Computed values

Formula; Space group; Theory; Volume [Å³ per atom]
TlTcH2Cl8; C2/m; r²SCAN+rVV10; 23.4